DFT results

Compound; Space group; Functional; Result
CaLaRhGa; Amm2, #38; r2SCAN meta-GGA; cell volume V (Z = 2) 199.0 Å³
LiMgPdHg; F-43m, #216; DFT (PBE); "unit cell volume 276.5 Å³; number of formula units Z 4"
UCoSn5; P4/mmm, #123; PET-OMat-S (machine-learned potential); "unit cell volume (7 atoms) 160.5 Å³; volume per atom 22.93 Å³"
B1 cadmium sulphide; -; DFT (PBEsol); "unit-cell volume 158.0 Å³; number of atoms in the cell 8"
CaPd5; P6/mmm, #191; r2SCAN meta-GGA; "cell volume V 107.3 Å³; number of formula units Z 1"
β-tridymite SiO2; P63/mmc; PET-OMat-S (machine-learned potential); cell volume V (12 atoms) 207.4 Å³
LuScSi2O7; C2, #5; DFT (PBEsol); "unit cell volume 264.4 Å³; number of formula units Z 2"
Mn2P2S3Se3; R3; r²SCAN+rVV10; "cell volume V (hexagonal axes) 654.9 Å³; number of formula units Z 3"
Au4Cu5Sn3; P3m1, #156; DFT (PBEsol); "unit cell volume (Z = 1) 195.6 Å³; volume per atom 16.30 Å³"
In3NbS2; P-3m1, #164; optB86b-vdW; "unit cell volume (12 atoms) 272.0 Å³; volume per atom 22.67 Å³"
AlW3; Immm, #71; r2SCAN meta-GGA; "unit cell volume 124.7 Å³; number of formula units Z 2"
SnSi2Ge3; Cm, #8; DFT (PBEsol); "unit-cell volume (24 atoms) 563.8 Å³; volume per atom 23.49 Å³"
La3Pd2Au2Zn4; Immm; r2SCAN meta-GGA; "conventional cell volume 464.4 Å³; number of formula units Z 2"
Li2TlGaSe4; I-4; r²SCAN+rVV10; volume of the conventional unit cell (Z = 2) 397.6 Å³
SrSiV2O8; P-3, #147; DFT (PBEsol); "volume of the unit cell 159.1 Å³; number of atoms in the cell 12"
PdSO4; C2/c; r2SCAN meta-GGA; cell volume V (24 atoms) 340.6 Å³
CaRuAsF; P4/nmm, #129; DFT (PBEsol); "conventional cell volume 130.2 Å³; number of formula units Z 2"
Ga5P2As2Sb; I-4m2; DFT-LDA; "unit cell volume (20 atoms) 444.0 Å³; volume per atom 22.20 Å³"
ZrBi; P4/nmm, #129; r²SCAN+rVV10; "volume of the conventional unit cell 101.5 Å³; number of formula units Z 2"
FeCo2Ni2Pd3; Pm, #6; DFT (PBEsol); "cell volume V 97.86 Å³; number of atoms in the cell 8"
Fr2AuScBr2Cl4; I4/mmm, #139; AM05; volume of the conventional unit cell (Z = 2) 680.9 Å³
Ca2LaMoO6; P-1; r²SCAN+U; "cell volume V (Z = 1) 150.3 Å³; volume per atom 15.03 Å³"
C15 TiCo2; -; PET-OMat-S (machine-learned potential); "unit cell volume (24 atoms) 293.6 Å³; volume per atom 12.23 Å³"
cubic Laves phase SrIr2; -; r²SCAN+SOC; "conventional cell volume 457.2 Å³; number of formula units Z 8"
AlGa2BP4; P-42m, #111; DFT (PBE); "cell volume V 146.9 Å³; number of formula units Z 1; volume per atom 18.36 Å³"
nickel niobate (NiNb2O6); P42/mnm, #136; r²SCAN+U; unit cell volume (Z = 2) 203.8 Å³
YSc3Cu4; Im-3m, #229; PET-OMAD-S (machine-learned potential); "cell volume V 278.8 Å³; number of atoms in the cell 16; volume per atom 17.43 Å³"
fcc nickel; -; DFT (PBEsol); "volume of the unit cell (4 atoms) 41.41 Å³; volume per atom 10.35 Å³"
Hf2NbGa; P4/mmm, #123; HISS; volume of the conventional unit cell (4 atoms) 77.49 Å³
NaBiTe2; I41/amd; r2SCAN meta-GGA; unit cell volume (16 atoms) 519.4 Å³
Ta4CuPtAl4; Amm2; PET-OMat-S (machine-learned potential); "volume of the unit cell (Z = 2) 320.3 Å³; volume per atom 16.01 Å³"
Hf3NbSe8; P-6m2, #187; r²SCAN+D3(BJ); unit cell volume (12 atoms) 288.3 Å³